Calculated properties

| Compound | Symmetry | System | Method | Remark | Result |
|---|---|---|---|---|---|
| AgPO$_3$ | R$\bar{3}$, no. 148 | on the lattice of AgVO3 | DFT (PBEsol) | - | calculated smallest direct gap 0.255 eV |
| BiAlS | C2/m | - | r²SCAN+rVV10 | - | colour CIELAB (L*) 75; colour CIELAB (a*) -6; colour CIELAB (b*) 15; colour CIELAB (C*) 17 |
| Sn4AsI5 | C2/m | - | DFT (PBEsol) | - | volume 35.9 Å³ per atom |
| C16H12I2N4O2 | P-1 | - | r²SCAN+rVV10 | - | mean Bader basin volume (C) 10.2 Å³; mean Bader basin volume (H) 5.4 Å³; mean Bader basin volume (O) 16.9 Å³; mean Bader basin volume (N) 14.9 Å³; mean Bader basin volume (I) 43.8 Å³ |
| Fe$_9$V$_2$Hf | R$\bar{3}$m, no. 166 | - | r²SCAN with spin–orbit coupling | - | spin magnetisation 1.18 T |
| BiRb$_3$Se$_3$ | P2$_1$3, no. 198 | (100) surface, terminated by Se over Rb, from the bulk band edges | r²SCAN+rVV10 | - | surface electron affinity 1.95 eV |
| Ba3Lu4O9 | R32 | Lu on Ba's site, site 3a at 0 0 0, in the growth that favours it most | r²SCAN with HSE06 band edges | The perfect crystal gains by a distortion that a defect or a carrier set off in another calculation, so it is probably unstable at 0 K, and these numbers are for the undistorted form; From another starting structure this defect rearranged the whole cell, so a lower form exists, its energies are upper limits, and its levels may be wrong | formation energy with Fermi level in mid gap 0.53 eV |
| BeSeO$_3$·H$_2$O | P2$_1$2$_1$2$_1$, no. 19 | - | DFT (r2SCAN) | - | mean on site force constant (Be) 255 N/m; mean on site force constant (H) 243 N/m; mean on site force constant (Se) 575 N/m; mean on site force constant (O) 350 N/m |
| pyrite-type MgTe$_2$ | - | electrons | HSE06 with spin–orbit coupling | - | Seebeck coefficient at 300 K (doping 1e+18 per cm³) -431 μV/K; Seebeck coefficient at 300 K (doping 1e+19 per cm³) -247 μV/K; Seebeck coefficient at 300 K (doping 1e+20 per cm³) -150 μV/K; Seebeck coefficient at 300 K (doping 1e+21 per cm³) -57 μV/K |
| Pt2CdZn | P4/mmm | - | linear response in r²SCAN | - | electron-phonon coupling λ 0.15 |
| Mn$_4$C | Pm$\bar{3}$m, no. 221 | on the lattice of Mn4N | LDA+SOC | - | density of states within about 0.2 eV of the Fermi level 1.969 states/eV per atom; largest spin moment on one atom 3.265 μB; largest orbital moment on one atom, in size 0.029 μB |
| In$_2$Sc$_2$N | R$\bar{3}$m, no. 166 | - | r²SCAN+rVV10 | - | volume 18.8 Å³ per atom |